Formula & Space group & Theory & Result \\
\hline
Nb2Cr2CN & No. 99 & PBEsol & volume of the conventional unit cell 66.63 Å³; number of formula units Z 1 \\
CdZn5S4Te2 & No. 156 & HSE06 & conventional cell volume 285.4 Å³; number of formula units Z 1; volume per atom 23.79 Å³ \\